| compound | method | remark | result |
|---|---|---|---|
| cubic germanium telluride (100) on top of tetragonal lead titanate (210) | r2SCAN+rVV10 with HSE06 band edges | - | VBO (film relative to the substrate) 2.54 eV; CBO (film relative to the substrate) -0.0385 eV |
| tetragonal tin monoxide (001) on top of cubic strontium zirconate (100) | r2SCAN+rVV10 with HSE06 band edges | - | VBO (film relative to the substrate) 1.88 eV; CBO (film relative to the substrate) -2.72 eV |
| tetragonal tin monoxide (001) on top of cubic potassium oxide (110), lattice match 2 | r2SCAN+rVV10 with HSE06 band edges | - | VBO (film relative to the substrate) 0.196 eV; CBO (film relative to the substrate) -2.78 eV |
| hexagonal boron nitride (0001) on top of tetragonal BaCu2O2 (101) | r2SCAN+rVV10 with HSE06 band edges | - | VBO (film relative to the substrate) -3.07 eV; CBO (film relative to the substrate) -0.14 eV |
| cubic germanium (110) on top of cubic boron arsenide (110), lattice match 3 | r2SCAN+rVV10 with HSE06 band edges | - | VBO (film relative to the substrate) 0.165 eV; CBO (film relative to the substrate) -0.919 eV |
| hexagonal molybdenum disulfide (0001) on top of perovskite yttrium scandate (110) | r2SCAN+rVV10 with HSE06 band edges | - | VBO (film relative to the substrate) 0.48 eV; CBO (film relative to the substrate) -4.38 eV |
| cubic aluminum arsenide (111)A on top of cubic aluminum phosphide (111)B, lattice match 3 | r2SCAN+rVV10 with HSE06 band edges | not checked against measurements | VBO (film relative to the substrate) 0.68 eV; CBO (film relative to the substrate) 0.40 eV |
| Fm-3m CaF2(110) on Pnma NdGaO3(100) | r2SCAN+rVV10 with HSE06 band edges | 4f levels left out | VBO (film relative to the substrate) -2.29 eV; CBO (film relative to the substrate) 1.53 eV |
| P-4m2 Si3Ge(110) [diamond structure (100)] on Cmc21 SrBi2Ta2O9(100) | r2SCAN+rVV10 with HSE06 band edges | - | VBO (film relative to the substrate) 2.91 eV; CBO (film relative to the substrate) 0.00 eV |
| I-42d AgAlTe2(110) on F-43m InAs(110) | r2SCAN+rVV10 with HSE06 band edges | not checked against measurements | VBO (film relative to the substrate) -0.23 eV; CBO (film relative to the substrate) 1.44 eV |
| Pbam PbZrO3(100) on P-4m2 HgCdTe2(100) [zincblende (110)] | r2SCAN+rVV10 with HSE06 band edges | - | VBO (film relative to the substrate) -0.84 eV; CBO (film relative to the substrate) 2.26 eV |
| cubic calcium oxide (100) on top of γ-AgI (110), lattice match 2 | r2SCAN+rVV10 with HSE06 band edges | - | VBO (film relative to the substrate) -0.442 eV; CBO (film relative to the substrate) 2.59 eV |
| rhombohedral NaTlO2 (10-14) on top of cubic silicon (111) | r2SCAN+rVV10 with HSE06 band edges | - | VBO (film relative to the substrate) -1.88 eV; CBO (film relative to the substrate) -1.17 eV |
| orthorhombic disilicon dinitride oxide (110) on top of α-B6O (0001) | r2SCAN+rVV10 with HSE06 band edges | - | VBO (film relative to the substrate) -0.64 eV; CBO (film relative to the substrate) 3.21 eV |
| cubic strontium oxide (100) on top of orthorhombic germanium selenide (001) | r2SCAN+rVV10 with HSE06 band edges | - | VBO (film relative to the substrate) -2.44 eV; CBO (film relative to the substrate) 1.00 eV |
| monazite neodymium phosphate (010) on top of cubic silicon (111), lattice match 2 | r2SCAN+rVV10 with HSE06 band edges | 4f levels left out | VBO (film relative to the substrate) -3.78 eV; CBO (film relative to the substrate) 2.62 eV |
| rock-salt magnesium oxide (100) on top of half-Heusler YNiSb (100) | r2SCAN+rVV10 with HSE06 band edges | - | VBO (film relative to the substrate) -3.88 eV; CBO (film relative to the substrate) 2.41 eV |
| I4/mmm Sr4As2O(001) on P21/c La2SiO5(10-1) | r2SCAN+rVV10 with HSE06 band edges | - | VBO (film relative to the substrate) 2.98 eV; CBO (film relative to the substrate) -1.51 eV |
| hexagonal molybdenum ditelluride (0001) on top of tetragonal zinc fluoride (100) | r2SCAN+rVV10 with HSE06 band edges | - | VBO (film relative to the substrate) 4.97 eV; CBO (film relative to the substrate) 0.03 eV |
| zinc-blende zinc telluride (110) on top of β-BaO2H2 (001) | r2SCAN+rVV10 with HSE06 band edges | - | VBO (film relative to the substrate) 1.75 eV; CBO (film relative to the substrate) -2.69 eV |
| P-3m1 SnSe2(0001) on Fd-3m Ge(111) | r2SCAN+rVV10 with HSE06 band edges | - | VBO (film relative to the substrate) -0.628 eV; CBO (film relative to the substrate) -0.0299 eV |
| orthorhombic dicalcium silicide (001) on top of rock-salt sodium hydride (100) | r2SCAN+rVV10 with HSE06 band edges | - | VBO (film relative to the substrate) 3.25 eV; CBO (film relative to the substrate) -0.973 eV |
| tetragonal lanthanum oxychloride (001) on top of cubic potassium zinc fluoride (100) | r2SCAN+rVV10 with HSE06 band edges | - | VBO (film relative to the substrate) -0.584 eV; CBO (film relative to the substrate) -1.36 eV |
| tetragonal lanthanum oxyfluoride (001) on top of orthorhombic barium zinc oxysulfide (010) | r2SCAN+rVV10 with HSE06 band edges | - | VBO (film relative to the substrate) -1.67 eV; CBO (film relative to the substrate) 1.34 eV |
| grossite calcium dialuminate (100) on top of orthorhombic SrCaSn (100) | r2SCAN+rVV10 with HSE06 band edges | - | VBO (film relative to the substrate) -4.99 eV; CBO (film relative to the substrate) 0.27 eV |
| tetragonal Sr4As2O (001) on top of rock-salt cadmium oxide (100) | r2SCAN+rVV10 with HSE06 band edges | - | VBO (film relative to the substrate) 1.66 eV; CBO (film relative to the substrate) 2.53 eV |
| tetragonal AlInAs2 (001) [zincblende (100)] on top of rhombohedral germanium telluride (11-20) | r2SCAN+rVV10 with HSE06 band edges | - | VBO (film relative to the substrate) -0.84 eV |
| R-3m NaErS2(0001) on Pna21 MgGeN2(100) | r2SCAN+rVV10 with HSE06 band edges | 4f levels left out | VBO (film relative to the substrate) 1.54 eV; CBO (film relative to the substrate) 0.515 eV |
| tetragonal Si3Ge (112) [diamond structure (110)] on top of orthorhombic lanthanum gallate (001) | r2SCAN+rVV10 with HSE06 band edges | - | VBO (film relative to the substrate) 4.41 eV; CBO (film relative to the substrate) -0.272 eV |
| cubic sodium chloride (110) on top of orthorhombic indium monosulfide (100) | r2SCAN+rVV10 with HSE06 band edges | - | VBO (film relative to the substrate) -1.63 eV; CBO (film relative to the substrate) 3.17 eV |
| tetragonal PZT 50/50 (100) [perovskite (110)] on top of cubic silicon (100) | r2SCAN+rVV10 with HSE06 band edges | - | VBO (film relative to the substrate) -2.21 eV |